| crystal | symmetry | functional | mean distance from Ta to its 14 nearest neighbours [Å] |
|---|---|---|---|
| Ta$_{2}$TiMo$_{9}$ | Immm, No. 71 | DFT (r2SCAN) | 2.933 |